With r²SCAN+rVV10, we obtain for RbGa3Te4 (space group Cm) a cell volume of 546.4 Å³ and a number of formula units Z of 2.
With CHGNet 0.3.0 (machine-learned potential), we obtain for cubic strontium iron tantalum oxide Sr₂FeTaO₆ (space group #225) (remark: not the ground state) a cell volume V (Z = 4) of 518.1 Å³.
Calculations on TiO2 (space group C2/m) with r2SCAN meta-GGA yield a volume of the unit cell (36 atoms) of 450.4 Å³.
With GGA-PBEsol, we obtain for tetragonal niobium germanide Nb₃Ge₂ (space group #127) a conventional cell volume of 163.8 Å³ and a number of formula units Z of 2.